## NbVO4 (space group #109), Nb 3d core level, reference: niobium, in space group 229
r2SCAN results
initial state part of the shift: 2.99 eV

## C16H11BrO (space group #14), under 2 GPa
r²SCAN+D3(BJ) results
hole mass (harmonic mean over directions): 3.022 m_e

## KCaAlTe3 (space group #63)
r²SCAN+rVV10 results
energy above hull: 35 meV/atom
cohesive energy: 3.64 eV/atom
density: 3.97 g/cm³
formation energy with spin-orbit coupling: -1.234 eV/atom

## KTl3(SeO3)2 (space group #12)
r2SCAN results
nearest neighbours (Se–O): 1.69 Å
nearest neighbours (K–O): 2.64 Å
nearest neighbours (Tl–O): 2.64 Å

## InP (indium phosphide), for T = 300 K
r²SCAN+rVV10 results
lattice thermal conductivity: 72 W/(m K)
isotopically pure lattice thermal conductivity: 72 W/(m K)
lattice thermal conductivity in 100 nm grains: 15 W/(m K)
lattice thermal diffusivity: 49 mm²/s
isochoric heat capacity: 1.47 MJ/(m³ K)
heat capacity weighted anharmonic linewidth percent of frequency: 0.28
lab value: thermal conductivity = 0.7 W/(cm K) (zincblende, 300 K)

## cadmium tin phosphide chalcopyrite, Va(Cd)
r²SCAN+rVV10 with HSE06 band edges results
remark: further charges may be stable
zero phonon line (electron capture at charge +1): 0.67 eV
relaxation energy (electron capture at charge +1): 0.21 eV
mean phonon energy (electron capture at charge +1): 21 meV
lower bound on the Huang Rhys factor (electron capture at charge +1): 9.9
classical barrier to nonradiative capture (electron capture at charge +1): 0.26 eV
emission peak if radiative (electron capture at charge +1): 0.46 eV

## YFeSbO6 (space group #149)
r²SCAN+U shifted to the HSE06 gap results
refractive index at long wavelengths: 2.23
electronic permittivity: 4.97
refractive index at 589 nm: 2.78
birefringence at long wavelengths: 0.379
birefringence at 589 nm: 1.106
onset of direct absorption at 1 per μm: 1.88 eV

## Sr2ZnRhO6 (space group #87)
r2SCAN results
largest spin moment within a sphere: 1.24 μB

## Y2RhPtIn4 (space group #38)
r2SCAN results
elastic constant (C11): 117 GPa
elastic constant (C12): 96.9 GPa
elastic constant (C13): 72.6 GPa
elastic constant (C22): 143 GPa
elastic constant (C23): 73.5 GPa
elastic constant (C33): 143 GPa

## K2HfH6 (space group P-62m), +1% biaxial strain in the (0001) plane
PET-MAD-S 1.6 (machine-learned potential) results
volume: 12.5 Å³ per atom

## CsAuC2 (space group P4/mmm), (110) surface, 6.7 Å film
r2SCAN results
surface electron affinity: 2.29 eV

## Sr3Ni4Si4 (space group #71)
r2SCAN results
unscreened plasma energy of free electrons: 3.45 eV
least unscreened plasma energy over polarisations: 2.14 eV
lowest plasmon: 13.80 eV
plasmonic quality −ε1/ε2 at 633 nm: 0.34
sunlight absorbed by an opaque piece: 42 %
daylight through a 10 nm film: 40 %

## Pb5PoS4 (space group #71)
r²SCAN+rVV10 results
energy above hull: 53 meV/atom
cohesive energy: 3.58 eV/atom
density: 8.07 g/cm³
formation energy with spin-orbit coupling: -0.437 eV/atom

## Li2O (lithium oxide) (space group #62)
r2SCAN results
hole mass (along a): 1.3 m_e
hole mass (along b): 2.3 m_e
hole mass (along c): 4.2 m_e

## TiRh2Pt (space group P4/mmm)
r2SCAN results
interband ε2 (3 eV): 30
interband ε2 (5 eV): 6.4

## Dy5Tc2O12 (space group #12)
r2SCAN results
remark: 4f levels left out
energy above hull: 0.0 meV/atom
density: 8.07 g/cm³
net moment without 4f moments: 0.00 μB per formula unit